Calculated properties

PBEsol gives Nb6PdPt in Pm-3, #200 a volume of the unit cell (Z = 1) of 134.8 Å³ and a volume per atom of 16.85 Å³.
r2SCAN gives inverse perovskite OPbSr3 a volume of the unit cell of 137.8 Å³, a number of atoms in the cell of 5 and a volume per atom of 27.57 Å³.
PBE+D3(BJ) gives Al2SSe in P-6m2, #187 a volume of the unit cell of 183.2 Å³ and a number of formula units Z of 2.
r²SCAN+rVV10 predicts that S2Sc in P2/c, #13 has a volume of the unit cell of 1570 Å³ and a number of formula units Z of 24.
PET-OMat-S (machine-learned potential) predicts that AgZn2AlS4 in I-42m has a volume of the unit cell (16 atoms) of 334.5 Å³ and a volume per atom of 20.91 Å³.
r2SCAN gives Ag6Ga2Sr in P4/mmm, #123 a volume of the unit cell (Z = 1) of 177.8 Å³.
r2SCAN predicts that CaCuLiSi in Pmmn, #59 has a volume of the unit cell (16 atoms) of 290.7 Å³.
LDA predicts that PdV8 in I4/mmm, #139 has a volume of the unit cell of 229.4 Å³ and a number of formula units Z of 2.